Simulation summary

Calculations on WMn2Ga (Fm-3m) with MACE-MPA-0 (machine-learned potential) yield a unit-cell volume (16 atoms) of 211.0 Å³.